{"formula": "Ba7PdAu4", "sg": "Cm", "xc": "r2SCAN", "elastic constant (C11) [GPa]": 37.1, "elastic constant (C12) [GPa]": 19.8, "elastic constant (C13) [GPa]": 15.4, "elastic constant (C22) [GPa]": 39.1, "elastic constant (C23) [GPa]": 14.7, "elastic constant (C33) [GPa]": 34.7}
{"formula": "SrZrGe2O7", "sg": "C2, No. 5", "xc": "r2SCAN", "elastic constant (C46) [GPa]": 19.5}
{"formula": "K2C2O4", "sg": "Pbam", "xc": "r2SCAN", "elastic constant (C11) [GPa]": 90.0, "elastic constant (C12) [GPa]": 29.1, "elastic constant (C13) [GPa]": 14.8, "elastic constant (C22) [GPa]": 74.5, "elastic constant (C23) [GPa]": 15.4, "elastic constant (C33) [GPa]": 56.1}
{"formula": "SrMgAg2In2", "sg": "P-3m1, No. 164", "xc": "r2SCAN", "elastic constant (C11) [GPa]": 103, "elastic constant (C12) [GPa]": 48.4, "elastic constant (C13) [GPa]": 23.2, "elastic constant (C33) [GPa]": 66.8, "elastic constant (C44) [GPa]": 18.3, "elastic constant (C14) [GPa]": 5.4}
{"formula": "MgV4Rh5", "sg": "P4/mmm, No. 123", "xc": "r2SCAN", "elastic constant (C11) [GPa]": 385, "elastic constant (C12) [GPa]": 63.8, "elastic constant (C13) [GPa]": 150, "elastic constant (C33) [GPa]": 274, "elastic constant (C44) [GPa]": 100, "elastic constant (C66) [GPa]": 54.4}
{"formula": "V2Co3Ru", "sg": "Cmmm, No. 65", "xc": "r2SCAN", "elastic constant (C44) [GPa]": 154, "elastic constant (C55) [GPa]": 172, "elastic constant (C66) [GPa]": 145}
{"formula": "Nb7Rh", "sg": "R-3m, No. 166", "xc": "r2SCAN", "elastic constant (C11) [GPa]": 270, "elastic constant (C12) [GPa]": 141, "elastic constant (C13) [GPa]": 154, "elastic constant (C33) [GPa]": 269, "elastic constant (C44) [GPa]": 71.2, "elastic constant (C14) [GPa]": 13.6}
{"formula": "Mg3Cu4Al7", "sg": "C2/m, No. 12", "xc": "r2SCAN", "elastic constant (C11) [GPa]": 142, "elastic constant (C12) [GPa]": 56.4, "elastic constant (C13) [GPa]": 62.3, "elastic constant (C22) [GPa]": 156, "elastic constant (C23) [GPa]": 64.9, "elastic constant (C33) [GPa]": 136}